DFT results

formula  space group  functional  result
YLuZrP3  Cmcm  DFT-HSE06  volume of the unit cell (Z = 4) 490.8 Å³
Zn3InAlSe6  R3  PET-OMat-S (machine-learned potential)  volume of the unit cell (hexagonal axes) 846.3 Å³; number of atoms in the cell 33
Zr2Ta2Mn3  P3m1  DFT-r2SCAN  cell volume (7 atoms) 121.3 Å³
AcSBr  R-3m  DFT-r2SCAN  cell volume V (hexagonal axes) 581.2 Å³; number of formula units Z 6
UBC  Cmcm  DFT-r2SCAN  unit cell volume 141.9 Å³; number of atoms in the cell 12
CaTeO3  Pnma  r²SCAN+rVV10  unit cell volume 296.6 Å³; number of atoms in the cell 20; volume per atom 14.83 Å³
TlAu3O6  C2/m  r²SCAN+D3(BJ)  volume of the unit cell (Z = 2) 284.1 Å³
half-Heusler HoNiSb  -  r²SCAN+D3  volume of the conventional unit cell 244.3 Å³; number of atoms in the cell 12; volume per atom 20.36 Å³
NaRh2Si2  I4/mmm  DFT-PBEsol  unit cell volume 159.6 Å³; number of formula units Z 2
TlGaSSe  R3m  HSE06+D3(BJ)  unit-cell volume (hexagonal axes, 24 atoms) 587.8 Å³
NaAg2  Fd-3m  DFT (LDA)  unit-cell volume 459.8 Å³; number of atoms in the cell 24
Ag2Cr2SnS6  C2  DFT-PBEsol  unit cell volume 948.1 Å³; number of formula units Z 4
NbTaC2  P4mm  PET-OMAD-S (machine-learned potential)  volume of the unit cell 131.8 Å³; number of formula units Z 3
VNiAl  Cmcm  DFT-r2SCAN  cell volume 149.4 Å³; number of formula units Z 4
KScPBr  R3m  MACE-MPA-0 (machine-learned potential)  conventional cell volume (hexagonal axes, 12 atoms) 329.9 Å³
SnGe  I-4m2  DFT-r2SCAN  cell volume V 92.35 Å³; number of formula units Z 2; volume per atom 23.09 Å³
GeSiO4  P-6m2  DFT-r2SCAN  unit cell volume 224.4 Å³; number of formula units Z 2
Li2MgCdBi2  P-4m2  DFT-r2SCAN  unit cell volume 158.4 Å³; number of atoms in the cell 6; volume per atom 26.39 Å³
Yb4SiSe3  P2/c  DFT-PBEsol  volume of the conventional unit cell 376.5 Å³; number of formula units Z 2; volume per atom 23.53 Å³
K2PdPoSe  Imm2  vdW-DF-cx  unit cell volume 303.8 Å³; number of atoms in the cell 10
ZrVGe  I4/mmm  DFT-r2SCAN  conventional cell volume (12 atoms) 202.6 Å³; volume per atom 16.88 Å³
paraelectric LiNbO3  -  DFT-HSE06  cell volume V (hexagonal axes) 315.0 Å³; number of formula units Z 6
MgZrAu2  P63/mmc  r²SCAN+SOC  volume of the unit cell 152.8 Å³; number of formula units Z 2; volume per atom 19.10 Å³
TlMgYCl6  P312  DFT (LDA)  unit cell volume (9 atoms) 245.2 Å³
Ba2As  I41/amd  DFT-r2SCAN  conventional cell volume 612.4 Å³; number of formula units Z 4
Pd8Si2S  C2/m  DFT-r2SCAN  volume of the unit cell 321.5 Å³; number of formula units Z 2
RbLi4Zn3F12  Im-3  DFT-r2SCAN  cell volume V (40 atoms) 428.0 Å³
ZrNi2Sb  P63/mmc  DFT (LDA)  unit cell volume 121.3 Å³; number of formula units Z 2
Bi2Sb4Te9  C2/m  PBE+D3(BJ)  unit-cell volume 966.5 Å³; number of formula units Z 2
Mg5CdBi4  P-4m2  DFT-r2SCAN  conventional cell volume 316.6 Å³; number of formula units Z 1
Sr2BiSbO2Te3  Cm  DFT-HSE06  cell volume V (18 atoms) 504.6 Å³
HfSnS4  Cmmm  TM  unit cell volume 270.7 Å³; number of formula units Z 2